{"formula": "LiCa2ZnAsTe2", "sg": "R3m", "case": "(01-18) surface", "xc": "DFT-r2SCAN", "γ_surf [J/m²]": 0.43}
{"formula": "Sc7Al3", "sg": "Cmmm", "case": "(100) surface", "xc": "DFT-r2SCAN", "γ_surf [J/m²]": 1.23}
{"formula": "Sc2GeTe4", "sg": "C2/m", "case": "interstitial Sc", "xc": "r2SCAN+rVV10 with HSE06 band edges", "remark": "further charges may be stable", "FWHM at 300 K of the luminescence from hole capture by a centre of charge +2 [eV]": 0.20}
{"formula": "LaPbO₂Cl", "sg": "P2₁/m", "xc": "DFT-r2SCAN", "hull distance [meV atom⁻¹]": 24, "E_coh [eV per atom]": 5.33, "density [g/cm^3]": 6.05, "formation energy with SOC [eV per atom]": -2.529}
{"formula": "NiRh2", "sg": "Immm", "xc": "DFT-r2SCAN", "worst-axis resistivity scaling figure of merit ρ_0 × λ [×10⁻¹⁶ Ω m²]": 8.50, "current spin polarization [%]": -23}
{"formula": "MnZnAg₂O₄", "sg": "P2/m", "xc": "r2SCAN+U", "net spin moment [μB per atom]": 0.00}
{"formula": "alpha-Si₃N₄", "sg": "P31c", "case": "H substitutional on N (H_N), site 2a at 0 0 0.29", "xc": "r2SCAN with HSE06 band edges", "remark": "further charges may be stable", "FWHM at 300 K of the luminescence from hole capture by a centre of charge -1 [eV]": 0.74}
{"formula": "cubic Co₂MnSi(111) on a tungsten(111) (Pm3̄n) substrate", "xc": "r2SCAN+rVV10", "work of separation [J/m²]": 6.32, "smallest cross-interface atomic separation [Å]": 2.42, "Φ(film) − Φ(substrate) [eV]": -0.15}
{"formula": "IrNiTiMg", "sg": "F4̄3m", "xc": "DFT-r2SCAN", "remark": "metallic, and in good metals electrons carry most of the heat", "longitudinal sound velocity [km/s]": 4.81, "minimum lattice thermal conductivity κ_min [W/(m K)]": 0.85}
{"formula": "Yb₃Ge₅ deposited on InAlAs₂(110)", "xc": "DFT-r2SCAN", "interfacial energy σ [J/m²]": 0.04}
{"formula": "Hf₇Si", "sg": "P6̄m2", "xc": "DFT-r2SCAN", "density [g/cm^3]": 12.72, "formation energy with respect to competing phases [meV atom⁻¹]": 231, "E_coh [eV per atom]": 6.22, "total density of states (TDOS) at E_F [per eV per atom]": 0.78}
{"formula": "C11H14N2O", "sg": "C2/c", "xc": "r2SCAN+rVV10", "2p-projected electron count per C site in the occupied bands": 2.8, "centre of gravity of the occupied C 2p states with respect to the top of the valence band [eV]": -4.56, "1s-projected electron count per H site in the occupied bands": 0.7, "centre of gravity of the occupied H 1s states with respect to the top of the valence band [eV]": -4.76, "2p-projected electron count per O site in the occupied bands": 4.6, "centre of gravity of the occupied O 2p states with respect to the top of the valence band [eV]": -3.47}